At the r2SCAN with HSE06 band edges level, the Ca₅Si₃–Si(001) interface, with Al segregation (remark: this method failed its lab check) shows a Schottky barrier height for electrons of 0.89 eV and a Schottky barrier height for holes of 0.23 eV.